| Crystal | Space group | System | Functional | Remark | Result |
|---|---|---|---|---|---|
| monoclinic Al2GeSiO7 | Cc | neutral O vacancy (site 4 of 7), 44-atom supercell | HSE06 hybrid DFT | - | calculated widest gap near the Fermi level 5.230 eV; calculated gap between filled and empty levels 5.230 eV |
| orthorhombic InLaO3 | - | Lu substitutional on La, substitution level 1/8 | HSE06 hybrid DFT | - | calculated widest gap near the Fermi level 4.249 eV; calculated gap between filled and empty levels 4.249 eV |
| trigonal MoSrF6 | P312 | neutral F self-interstitial, 24-atom supercell | DFT (PBEsol) | - | calculated widest gap near the Fermi level 3.178 eV; calculated gap between filled and empty levels 0.000 eV |
| triclinic CdBaP2O7 | P-1 | N substitutional on O (site 2 of 7), substitution level 1/28 | DFT (PBEsol) | doubtful | calculated widest gap near the Fermi level 3.027 eV |
| triclinic AlIn2As3 | P1 | Ga substitutional on In (site 1 of 4), substitution level 1/12 | r²SCANh | - | calculated widest gap near the Fermi level 1.307 eV; calculated gap between filled and empty levels 1.307 eV |
| monoclinic H4CoO2Br2 | C2/m | - | TM | doubtful | calculated widest gap near the Fermi level 1.426 eV |
| In3Ga3AlSb7 | Cm | Cd substituting for In (site 2 of 3), 1 in 9 | HSE06 hybrid DFT | - | calculated widest gap near the Fermi level 0.533 eV; calculated gap between filled and empty levels 0.000 eV |
| cubic HgBaNaSb | F-43m | neutral Hg vacancy, 32-atom supercell | HSE06 hybrid DFT | - | calculated widest gap near the Fermi level 1.295 eV; calculated gap between filled and empty levels 1.295 eV |